Simulation summary

formula, symmetry, system, method, remark, result
Hf8Fe2Pt, "C2/m, monoclinic", -, r²SCAN, -, average Bader volume of Hf 17.7 Å3; average Bader volume of Fe 21.1 Å3; average Bader volume of Pt 29.6 Å3
CaIn2Sb2, "R-3m, rhombohedral", -, r2SCAN+rVV10, -, bulk elastic modulus 44 GPa
VIrPb, F-43m, -, GGA-PBEsol, -, polycrystalline shear modulus in the Voigt-Reuss-Hill approximation 31.74 GPa; aggregate Young's modulus Y (VRH) 89.49 GPa; single-crystal elastic constant C11 223.7 GPa; single-crystal elastic constant C12 136.0 GPa; single-crystal elastic constant C44 25.50 GPa
wurtzite-stannite Cu2ZnSiSe4, -, copper vacancy defect (VCu), HSE, -, acceptor ionization energy (-1/0) 0.07 eV; E_c − ε(-1/0) 1.68 eV
MnPdGe(10-10) slab, "P-62m, hexagonal", terminated by Mn over Ge, r²SCAN, -, change in distance of the outermost Mn atoms from the slab midplane on relaxation -0.24 Å
YPdP, "P63/mmc, hexagonal", -, GGA-PBEsol, -, wavenumber of the lowest-lying optical phonon at the Brillouin zone centre (negative if imaginary) 53.49 1/cm
In4NAs3, P3m1, -, r²SCAN, -, cell volume per atom 25.0 Å³ per atom
Ge3SbN3S3, "P63, hexagonal", -, r2SCAN+rVV10, -, magnetic moment 0.00 μB/atom
Heusler Co2HfSn, Fm-3m, "neutral Co vacancy, Co-rich", r²SCAN, -, E_f (unrelaxed) 0.98 eV; variation of the total magnetic moment -2.9 μB
La2YGa2, "P4/mbm, tetragonal", -, r²SCAN, -, La 5d projected DOS at the Fermi level (states/eV per La atom) 1.06; La 4f projected DOS at the Fermi level (states/eV per La atom) 0.093; Y 4d projected DOS at the Fermi level (states/eV per Y atom) 0.76; Ga 4s projected DOS at the Fermi level (states/eV per Ga atom) 0.016; Ga 4p projected DOS at the Fermi level (states/eV per Ga atom) 0.78
MgPt4Zn3, I4/mmm, -, r²SCAN, -, elastic constant C11 259 GPa; elastic constant C12 141 GPa; elastic constant C13 151 GPa; elastic constant C33 216 GPa; elastic constant C44 86.7 GPa; elastic constant C66 110 GPa
Tm6Ni13Zn3, "R-3m, rhombohedral", -, r²SCAN, 4f moments left out; the magnetic order is undecided, magnetic moment 0.03 μB/atom